Task: estimate the r2SCAN+rVV10 result for Na4CuSc2In3ZrS12 (P2/m).
Answer: bulk modulus 52 GPa

Task: estimate the r2SCAN + SOC result for monoclinic ZnSnAsP (Cc) (remark: The undoped crystal's own electrons and holes change the coefficient by 10 μV/K or more up to 10¹⁸ per cm³ at 900 K, and the second set's often at heavier doping and lower temperature too. Those values hang on the gap, and on giving electrons and holes the same relaxation time. r2SCAN usually makes a gap too narrow. HSE06 gives these bands a gap of 1.14 eV).
Answer: undoped conductivity over relaxation time (600 K) 0.0028 ×10¹⁸ per Ω m s and undoped conductivity over relaxation time (900 K) 0.054 ×10¹⁸ per Ω m s